First-principles data

Crystal; Functional; Remark; Result
MgAg(100) (Pm-3m)/Ag2SiS3(001) (P2_1/c); r2SCAN+rVV10; this method failed a lab check: work of separation; ideal work of separation (W_sep) 1.08 J m⁻²
BaF2(111) (Fm-3m)/Ca2AsI(0001) (R-3m); r2SCAN+rVV10; -; "ideal work of separation (W_sep) 0.188 J m⁻²; shortest interfacial contact distance 3.45 Å; interface dipole potential step ΔV -0.162 eV"
Rh(110) (Fm-3m)/Lu2O3(110) (Ia-3); r2SCAN+rVV10; this method failed a lab check: work of separation; ideal work of separation (W_sep) 2.23 J m⁻²
Fm-3m YN(100) on Fm-3m HfO2(110); r2SCAN+rVV10; -; "ideal work of separation (W_sep) 2.56 J m⁻²; shortest interfacial contact distance 2.26 Å; interface dipole potential step ΔV -0.66 eV"
In(110) (I4/mmm)/ZnGeN2(010) (Pna2_1); r2SCAN+rVV10; this method failed a lab check: work of separation; ideal work of separation (W_sep) 1.43 J m⁻²
HgI2(001) (P4_2/nmc)/BeO(10-10) (P6_3mc); r2SCAN+rVV10; -; "ideal work of separation (W_sep) 0.324 J m⁻²; shortest interfacial contact distance 3.02 Å; interface dipole potential step ΔV -0.490 eV"
TbHg(111) (Pm-3m)/AlN(0001)A (P6_3mc), coincidence cell 3; r2SCAN+rVV10; this method failed a lab check: work of separation; ideal work of separation (W_sep) 3.35 J m⁻²
MoS2(0001) (R3m)/GeO2(100) (P4_2/mnm), coincidence cell 2; r2SCAN+rVV10; -; "ideal work of separation (W_sep) 0.307 J m⁻²; shortest interfacial contact distance 3.07 Å; interface dipole potential step ΔV -0.282 eV"
SrV2O6(100) (Pnma)/Sr2NI(0001) (R-3m); r2SCAN+rVV10; -; "ideal work of separation (W_sep) 0.55 J m⁻²; shortest interfacial contact distance 2.46 Å; interface dipole potential step ΔV 0.76 eV"
YCu5(11-21) (P6/mmm)/HfN(100) (Fm-3m); r2SCAN+rVV10; -; "ideal work of separation (W_sep) 2.59 J m⁻²; shortest interfacial contact distance 2.13 Å; contact potential 1.79 eV"
As2Se3(010) (P2_1/c)/BN(110) (F-43m); r2SCAN+rVV10; -; "ideal work of separation (W_sep) 0.35 J m⁻²; shortest interfacial contact distance 2.91 Å; interface dipole potential step ΔV -0.26 eV"
RbTbS2(10-11) (R-3m)/SnO2(100) (P4_2/mnm); r2SCAN+rVV10; -; "ideal work of separation (W_sep) 0.655 J m⁻²; shortest interfacial contact distance 2.34 Å; interface dipole potential step ΔV -2.14 eV"